Task: estimate the r²SCAN+U result for monoclinic BaV<sub>2</sub>MoO<sub>8</sub> [C2/m].
Answer: conduction-band effective mass 14.00 m0

Q: What does r²SCAN+rVV10 give for TlSn2Br5 [I4/mcm]?
A: The conduction-band effective mass is 0.46 m0.

Q: What does PBEsol give for rhombohedral ordered AlP<sub>0.6</sub>As<sub>0.4</sub> [R3m]?
A: The conduction-band effective mass is 0.32 m0.

Task: estimate the r²SCAN+rVV10 result for monoclinic TlPdCl<sub>6</sub> [C2/m].
Answer: conduction-band effective mass 3.20 m0

Q: What does HSE06+D3 give for triclinic C<sub>4</sub>H<sub>12</sub>F<sub>4</sub>O<sub>2</sub>Se<sub>2</sub>Sn<sub>2</sub> [P-1] (-2.4% [100] uniaxial strain) (remark: doubtful: the cell may not be fully relaxed)?
A: The conduction-band effective mass is 1.44 m0.

Q: What does r2SCAN give for rhombohedral Rb<sub>2</sub>U<sub>3</sub>RuO<sub>12</sub> [R-3m]?
A: The conduction-band effective mass is 3.60 m0.

Q: What does r²SCAN+rVV10 give for monoclinic Na<sub>2</sub>SbBr<sub>5</sub> [C2]?
A: The conduction-band effective mass is 0.34 m0.

Task: estimate the r2SCAN result for pabstite (BaSnSi3O9).
Answer: conduction-band effective mass 0.52 m0

Task: estimate the r2SCAN result for orthorhombic K<sub>4</sub>TlF<sub>5</sub> [Immm].
Answer: conduction-band effective mass 0.95 m0

Q: What does r2SCAN give for rhombohedral K<sub>2</sub>AgGa<sub>3</sub>F<sub>12</sub> [R-3m]?
A: The conduction-band effective mass is 0.58 m0.

Q: What does LDA give for triclinic Sn<sub>4</sub>Si<sub>3</sub>GeSe<sub>12</sub> [P1]?
A: The conduction-band effective mass is 1.14 m0.

Task: estimate the mTASK result for rhombohedral ordered MgSe<sub>0.4</sub>Te<sub>0.6</sub> [R3m] (remark: doubtful).
Answer: conduction-band effective mass 0.30 m0

Q: What does r²SCAN+rVV10 give for tetragonal Sr<sub>4</sub>PSe<sub>2</sub>Cl [I4/mmm]?
A: The conduction-band effective mass is 0.41 m0.

Q: What does r2SCAN give for alpha-LiNH2 [I-4]?
A: The conduction-band effective mass is 0.57 m0.

Task: estimate the r2SCAN result for orthorhombic VIrP [Pnma].
Answer: conduction-band effective mass 1.40 m0

Q: What does r²SCAN+rVV10 give for triclinic C<sub>30</sub>H<sub>44</sub>N<sub>2</sub>O<sub>4</sub> [P-1]?
A: The conduction-band effective mass is 30.00 m0.

Q: What does r2SCAN give for orthorhombic Ba<sub>2</sub>Lu<sub>2</sub>S<sub>5</sub> [Ima2]?
A: The conduction-band effective mass is 0.43 m0.

Q: What does r²SCAN+rVV10 give for rhombohedral AlTe [R3m]?
A: The conduction-band effective mass is 0.38 m0.

Task: estimate the rev-vdW-DF2 result for trigonal Sr<sub>2</sub>MgS<sub>3</sub> [P-3m1].
Answer: conduction-band effective mass 0.43 m0

Task: estimate the PBEsol result for Lu2OS2 [P21/c] (at 5 GPa) (remark: doubtful).
Answer: conduction-band effective mass 1.46 m0

Task: estimate the HSE06 result for monoclinic CaZrHf<sub>2</sub>O<sub>7</sub> [C2].
Answer: conduction-band effective mass 0.50 m0

Q: What does r2SCAN give for monoclinic SrAlVO<sub>5</sub> [C2/c]?
A: The conduction-band effective mass is 3.10 m0.

Task: estimate the r²SCAN+rVV10 result for InAgRb<sub>2</sub>Cl<sub>6</sub> double perovskite.
Answer: conduction-band effective mass 0.30 m0

Task: estimate the LDA result for BaCrO4 [I41/a] (at 2.5 GPa).
Answer: conduction-band effective mass 3.45 m0